Computed values

We ran PBE+D3(BJ) on WMoSe4 (space group C2/m) and found that its conventional cell volume (24 atoms) is 475.1 Å³ and its volume per atom is 19.80 Å³. When Mg2ZnS2Se (space group I4mm) is calculated with DFT (LDA), the conventional cell volume (Z = 2) is 207.0 Å³. We ran DFT-PBE on orthorhombic PbSiGe<sub>2</sub> (space group Pmn2<sub>1</sub>, orthorhombic) and found that its conventional cell volume (Z = 2) is 215.8 Å³. When tetragonal CoCaBaN<sub>2</sub> (space group P4/nmm, tetragonal) is calculated with DFT (r2SCAN), the conventional cell volume (Z = 2) is 190.0 Å³.